* Mg3STe2 [Cc, monoclinic]: r2SCAN meta-GGA lowest zone-centre optic mode frequency (negative when imaginary) 47.41 cm^-1, average ε∞ 4.699, static refractive index n(0) averaged over directions 2.168